Computed values

Ca4IrO6 in R-3c
functional: r2SCAN
volume-normalized absorption cross section of a small nanosphere in water (400–700 nm): 3.4 μm²/μm³
volume-normalized absorption cross section of a small nanosphere in water (700–1350 nm): 0.22 μm²/μm³